DFT results

Zr2VAlN (P4/mmm) was studied in DFT-r2SCAN, where its energy above hull (E_hull) equals 115 meV atom⁻¹, its atomization energy per atom equals 5.81 eV/atom, its Fermi-level density of states equals 0.74 per eV per atom, its bare Sommerfeld coefficient equals 8.75 mJ/(mol K²) and its theoretical density equals 5.77 g/cc. Within DFT-r2SCAN, tantalum niobium oxide (TaNbO4) (Cmmm) is found to have an energy above hull (E_hull) of 96 meV atom⁻¹, an atomization energy per atom of 7.08 eV/atom, a Fermi-level density of states of 0.45 per eV per atom, a bare Sommerfeld coefficient of 6.30 mJ/(mol K²), a theoretical density of 7.95 g/cc and a formation energy per atom including spin-orbit coupling of -2.782 eV/atom. Within DFT-r2SCAN, the Cu-Ag compound Cu5Ag (Pmmm) is found to have an energy above hull (E_hull) of 65 meV atom⁻¹, an atomization energy per atom of 3.66 eV/atom, a Fermi-level density of states of 0.28 per eV per atom, a bare Sommerfeld coefficient of 4.02 mJ/(mol K²) and a theoretical density of 9.44 g/cc. the La-Ni-Au-Sn compound LaNiAuSn2 (P4/nmm) was studied in DFT-r2SCAN, where its energy above hull (E_hull) equals 0.0 meV atom⁻¹, its atomization energy per atom equals 4.38 eV/atom, its Fermi-level density of states equals 0.38 per eV per atom, its bare Sommerfeld coefficient equals 4.50 mJ/(mol K²), its theoretical density equals 9.55 g/cc and its formation energy per atom including spin-orbit coupling equals -0.675 eV/atom. Within DFT-r2SCAN, molybdenum indium aluminum carbide (Mo4InAlC2) (P-6m2) is found to have an energy above hull (E_hull) of 96 meV atom⁻¹, an atomization energy per atom of 5.56 eV/atom, a Fermi-level density of states of 0.53 per eV per atom, a bare Sommerfeld coefficient of 10.08 mJ/(mol K²) and a theoretical density of 8.22 g/cc. the Mg-Cu-Zn compound MgCu3Zn3 (P6_3/m) was studied in DFT-r2SCAN, where its energy above hull (E_hull) equals 66 meV atom⁻¹, its atomization energy per atom equals 2.63 eV/atom, its Fermi-level density of states equals 0.27 per eV per atom, its bare Sommerfeld coefficient equals 4.41 mJ/(mol K²) and its theoretical density equals 7.33 g/cc. Within r2SCAN+U, americium vanadium oxide (Am2VO4) (I4/mmm) is found to have an energy above hull (E_hull) of 18 meV atom⁻¹, a Fermi-level density of states of 0.17 per eV per atom, a bare Sommerfeld coefficient of 2.73 mJ/(mol K²), a theoretical density of 10.86 g/cc and a formation energy per atom including spin-orbit coupling of -2.968 eV/atom. Within DFT-r2SCAN, the Ca-Y-Ni compound CaYNi10 (Pmmm) is found to have an energy above hull (E_hull) of 0.0 meV atom⁻¹, an atomization energy per atom of 4.58 eV/atom, a Fermi-level density of states of 0.76 per eV per atom, a bare Sommerfeld coefficient of 21.5 mJ/(mol K²) and a theoretical density of 7.44 g/cc. Within DFT-r2SCAN, the V-Fe-Rh compound V2FeRh5 (Pbam) is found to have an energy above hull (E_hull) of 25 meV atom⁻¹, an atomization energy per atom of 5.51 eV/atom, a Fermi-level density of states of 0.59 per eV per atom, a bare Sommerfeld coefficient of 11.12 mJ/(mol K²) and a theoretical density of 10.5 g/cc. Within DFT-r2SCAN, PrCuAl3 (I4mm) is found to have an energy above hull (E_hull) of 0.0 meV atom⁻¹, a Fermi-level density of states of 0.25 per eV per atom, a bare Sommerfeld coefficient of 2.90 mJ/(mol K²) and a theoretical density of 4.96 g/cc. Within DFT-r2SCAN, Ca4ScNb3N8 (R-3m) is found to have an energy above hull (E_hull) of 39 meV atom⁻¹, an atomization energy per atom of 5.86 eV/atom, a Fermi-level density of states of 0.22 per eV per atom, a bare Sommerfeld coefficient of 8.2 mJ/(mol K²) and a theoretical density of 5.05 g/cc. Within DFT-r2SCAN, the Ti-Ru-Sn compound TiRu4Sn3 (I4/mmm) is found to have an energy above hull (E_hull) of 52 meV atom⁻¹, an atomization energy per atom of 5.29 eV/atom, a Fermi-level density of states of 0.13 per eV per atom, a bare Sommerfeld coefficient of 2.40 mJ/(mol K²), a theoretical density of 10.59 g/cc and a formation energy per atom including spin-orbit coupling of -0.330 eV/atom. the Mn-Au-Zn compound MnAu2Zn (P4/mmm) was studied in DFT-r2SCAN, where its energy above hull (E_hull) equals 1 meV atom⁻¹, its atomization energy per atom equals 3.17 eV/atom, its Fermi-level density of states equals 0.29 per eV per atom, its bare Sommerfeld coefficient equals 2.76 mJ/(mol K²), its theoretical density equals 13.31 g/cc and its formation energy per atom including spin-orbit coupling equals -0.301 eV/atom. Cu4(PO4)3 (C2/c) was studied in DFT-r2SCAN, where its energy above hull (E_hull) equals 47 meV atom⁻¹, its atomization energy per atom equals 4.77 eV/atom, its Fermi-level density of states equals 0.24 per eV per atom, its bare Sommerfeld coefficient equals 10.8 mJ/(mol K²) and its theoretical density equals 4.21 g/cc. Ca2Rh4InGa3 (P-4m2) was studied in DFT-r2SCAN, where its energy above hull (E_hull) equals 30 meV atom⁻¹, its atomization energy per atom equals 4.38 eV/atom, its Fermi-level density of states equals 0.35 per eV per atom, its bare Sommerfeld coefficient equals 8.4 mJ/(mol K²) and its theoretical density equals 7.19 g/cc. Within r2SCAN+rVV10, the Eu-Bi compound Eu5Bi3 (P6_3/mcm) is found to have an energy above hull (E_hull) of 10 meV atom⁻¹, an atomization energy per atom of 3.52 eV/atom, a Fermi-level density of states of 0.28 per eV per atom, a bare Sommerfeld coefficient of 5.28 mJ/(mol K²), a theoretical density of 8.34 g/cc and a formation energy per atom including spin-orbit coupling of -1.053 eV/atom.